Simulation summary

tetragonal SnCo2Mn2Ti2Ge (space group P-4m2, #115)
functional: hybrid DFT (HSE06)
volume of the unit cell: 101.6 Å³
number of formula units Z: 1

orthorhombic Sn2SiGeO8 (space group Pmmm, #47)
functional: DFT-PBEsol
volume of the unit cell (12 atoms): 126.2 Å³
volume per atom: 10.51 Å³

monoclinic SnGeSi (space group C2/m, #12)
functional: MACE-MPA-0+D3(BJ) (machine-learned potential)
volume of the unit cell: 301.5 Å³
number of formula units Z: 4
volume per atom: 25.12 Å³

tetragonal stannic oxide (space group I-42d, #122)
functional: GAM
volume of the unit cell: 280.4 Å³
number of atoms in the cell: 12
volume per atom: 23.37 Å³

SiO2 (space group I-42d)
functional: DFT (r2SCAN)
volume of the unit cell: 178.9 Å³
number of atoms in the cell: 12
volume per atom: 14.91 Å³

monoclinic AuKS3 (space group C2/c, #15)
functional: DFT (r2SCAN)
volume of the unit cell: 544.3 Å³
number of formula units Z: 4
volume per atom: 27.21 Å³

tetragonal CuAuZr (space group I4mm, #107)
functional: MACE-MPA-0 (machine-learned potential)
volume of the unit cell: 105.3 Å³
number of formula units Z: 2
volume per atom: 17.55 Å³

monoclinic Sn2In2Cd3MgSr2 (space group C2, #5)
functional: DFT (r2SCAN)
volume of the unit cell: 553.3 Å³
number of atoms in the cell: 20

In2GaPAs2 (space group Pm)
functional: PET-OMAD-S (machine-learned potential)
volume of the unit cell (Z = 2): 305.5 Å³

rhombohedral Sn3C (space group R-3m, #166)
functional: PET-OMat-S (machine-learned potential)
volume of the unit cell (hexagonal axes): 572.2 Å³
number of formula units Z: 6
volume per atom: 23.84 Å³

trigonal Sn2CuAu (space group P-3m1, #164)
functional: DFT-PBE
volume of the unit cell: 85.92 Å³
number of formula units Z: 1
volume per atom: 21.48 Å³

tetragonal Al5Ni2Hf (space group I4/mmm, #139)
functional: vdW-DF3-opt1
volume of the unit cell (16 atoms): 230.3 Å³

Sr4PSbI2 (space group P2/m)
functional: TM
volume of the unit cell (Z = 1): 291.4 Å³

AgHg2GaO4 (space group P2/m)
functional: DFT (r2SCAN)
volume of the unit cell: 119.9 Å³
number of formula units Z: 1

HgZn3S4 (space group Cm)
functional: DFT-PBE
volume of the unit cell (16 atoms): 348.2 Å³

rutile hafnia
functional: DFT-PBE
volume of the unit cell: 77.03 Å³
number of formula units Z: 2

trigonal RbCsTeSe (space group P3m1, #156)
functional: PET-OMat-S (machine-learned potential)
volume of the unit cell: 191.9 Å³
number of formula units Z: 1
volume per atom: 47.97 Å³

hexagonal Al5W (space group P6_322, #182)
functional: DFT-PBE
volume of the unit cell (12 atoms): 185.6 Å³

cubic Rh3Cr (space group Pm-3m, #221)
functional: PW91
volume of the unit cell: 54.35 Å³
number of atoms in the cell: 4

Hg3ZnTe4 (space group Amm2)
functional: PBEsol+U
volume of the unit cell: 529.3 Å³
number of atoms in the cell: 16

Pd5InSe (space group P4/mmm)
functional: DFT-PBEsol
volume of the unit cell: 112.8 Å³
number of atoms in the cell: 7

tetragonal Ru4LaCaGe4 (space group P4/mmm, #123)
functional: MACE-MPA-0 (machine-learned potential)
volume of the unit cell: 191.3 Å³
number of formula units Z: 1

Hf3ZrO8 (space group P-4m2)
functional: DFT-PBE
volume of the unit cell: 137.2 Å³
number of atoms in the cell: 12

rhombohedral SnGe2Si5 (space group R3m, #160)
functional: MS2
volume of the unit cell (hexagonal axes): 537.5 Å³
number of formula units Z: 3
volume per atom: 22.40 Å³

monoclinic Ga2Ta6Ge9As (space group C2, #5)
functional: DFT (r2SCAN)
volume of the unit cell (Z = 4): 1153 Å³

monoclinic VTiTa2C4 (space group P2/m, #10)
functional: PET-OMAD-S (machine-learned potential)
volume of the unit cell: 81.20 Å³
number of formula units Z: 1

orthorhombic Na2KP (space group Pmmn, #59)
functional: r2SCAN+rVV10
volume of the unit cell (Z = 2): 219.6 Å³
volume per atom: 27.45 Å³

Ag3VO4 (space group C2/c)
functional: DFT (r2SCAN)
volume of the unit cell (32 atoms): 462.1 Å³
volume per atom: 14.44 Å³

monoclinic W2Nb2S3Se4Te (space group Cm, #8)
functional: GFN1-xTB (tight binding)
volume of the unit cell: 424.1 Å³
number of atoms in the cell: 24

hexagonal RuLi3 (space group P6_3/mmc, #194)
functional: DFT (LDA)
remark: doubtful
volume of the unit cell: 101.7 Å³
number of atoms in the cell: 8
volume per atom: 12.71 Å³

monoclinic Be2CsCl5 (space group C2, #5)
functional: PET-OMat-S (machine-learned potential)
volume of the unit cell (16 atoms): 440.7 Å³

tetragonal Pd4RuTi3 (space group P4/mmm, #123)
functional: MACE-MPA-0 (machine-learned potential)
volume of the unit cell: 123.0 Å³
number of formula units Z: 1
volume per atom: 15.38 Å³